Q: What does r2SCAN+rVV10 give for MgSi4C4O [P3m1]?
A: The unit cell volume (20 atoms) is 203.4 Å³ and the volume per atom is 10.17 Å³.

Task: estimate the LDA result for NbP [I41md].
Answer: unit cell volume 122.1 Å³ and number of formula units Z 4

Task: estimate the rVV10 result for MgGe2PbO5 [P3m1].
Answer: unit cell volume (Z = 1) 136.0 Å³ and volume per atom 15.11 Å³

Q: What does PBEsol give for PtRbO6I [P312]?
A: The unit cell volume (Z = 1) is 148.8 Å³ and the volume per atom is 16.54 Å³.

Q: What does PET-OMat-S (machine-learned potential) give for SnSi2 [C2/m]?
A: The unit cell volume is 590.8 Å³ and the number of atoms in the cell is 24.

Task: estimate the PBEsol result for SnSiO4 [Pnc2].
Answer: unit cell volume 117.4 Å³ and number of formula units Z 2

Task: estimate the PBE result for Tl3BiBr6 [P21/c].
Answer: unit cell volume (20 atoms) 784.8 Å³ and volume per atom 39.24 Å³

Q: What does r2SCAN give for Mg5Ag [I4/mcm]?
A: The unit cell volume (Z = 4) is 538.6 Å³ and the volume per atom is 22.44 Å³.

Q: What does SevenNet-l3i5+D3(BJ) (machine-learned potential) give for Zn4SnGeSi2N8 [P1]?
A: The unit cell volume is 182.7 Å³ and the number of formula units Z is 1.

Task: estimate the PET-OMAD-S (machine-learned potential) result for Sc2Se3 [P21/m].
Answer: unit cell volume (Z = 2) 236.8 Å³

Task: estimate the r2SCAN result for NaInSi2O6 [C2/c].
Answer: unit cell volume 466.0 Å³ and number of atoms in the cell 40

Task: estimate the r2SCAN result for Bi2Ca [I41/amd].
Answer: unit cell volume (Z = 8) 748.1 Å³

Task: estimate the r2SCAN result for KPb2Br5 [I4/mcm].
Answer: unit cell volume 1030 Å³, number of formula units Z 4 and volume per atom 32.18 Å³

Q: What does r2SCAN give for Nb2WRuO8 [Cmmm]?
A: The unit cell volume (Z = 2) is 272.2 Å³.

Q: What does r2SCAN+rVV10 give for Sn21Au21Pt4Sc25Sb4 [R3m]?
A: The unit cell volume (hexagonal axes) is 4975 Å³ and the number of formula units Z is 3.

Q: What does PBEsol give for Ta2HfN [P4/nmm]?
A: The unit cell volume is 118.6 Å³ and the number of atoms in the cell is 8.

Q: What does PBE give for SrPbSn2O6 [Pmn21]?
A: The unit cell volume is 277.4 Å³, the number of atoms in the cell is 20 and the volume per atom is 13.87 Å³.

Q: What does PBE+U give for AuEu2AsP [Cmc21]?
A: The unit cell volume (Z = 4) is 530.4 Å³.

Task: estimate the HSE06 result for NbCd2LuO6 [R-3].
Answer: unit cell volume (hexagonal axes) 791.4 Å³, number of formula units Z 6 and volume per atom 13.19 Å³

Task: estimate the r2SCAN result for MnCu3S4 [I-42m].
Answer: unit cell volume (Z = 2) 285.1 Å³

Task: estimate the r2SCAN+rVV10 result for CsBOTe [R-3c].
Answer: unit cell volume (hexagonal axes) 2505 Å³ and number of atoms in the cell 72

Q: What does r2SCAN give for AlInSb2 [P-4m2]?
A: The unit cell volume is 128.9 Å³, the number of formula units Z is 1 and the volume per atom is 32.21 Å³.

Q: What does r2SCAN+rVV10 give for GaAlY6CN [F-43m]?
A: The unit cell volume is 884.8 Å³, the number of atoms in the cell is 40 and the volume per atom is 22.12 Å³.

Q: What does rMS-RPBEl give for Ni2Si3 [P63/mmc]?
A: The unit cell volume is 128.9 Å³ and the number of formula units Z is 2.

Task: estimate the PBEsol result for Al8Ir3Ti [Cmmm].
Answer: unit cell volume (Z = 2) 420.0 Å³ and volume per atom 17.50 Å³

Task: estimate the PET-OMAD-S+D3(BJ) (machine-learned potential) result for C54H58Ge2 [P-1].
Answer: unit cell volume (Z = 1) 1016 Å³

Task: estimate the LDA result for NaRb2NF6 [Fm-3m].
Answer: unit cell volume 520.0 Å³ and number of formula units Z 4

Task: estimate the r2SCAN result for Sr2RhTaO6 [P21/c].
Answer: unit cell volume 250.2 Å³ and number of atoms in the cell 20

Q: What does PBEsol give for Cs2PdPt2Se4 [Fmmm]?
A: The unit cell volume (Z = 4) is 1028 Å³.

Task: estimate the rev-vdW-DF2 result for Sn2MoS6 [R-3].
Answer: unit cell volume (hexagonal axes, 27 atoms) 584.8 Å³

Task: estimate the r2SCAN+rVV10 result for TaTiSrKO6 [P4mm].
Answer: unit cell volume (Z = 1) 123.2 Å³

Task: estimate the PBEsol result for antifluorite Rb2S [Fm-3m].
Answer: unit cell volume 451.5 Å³ and number of formula units Z 4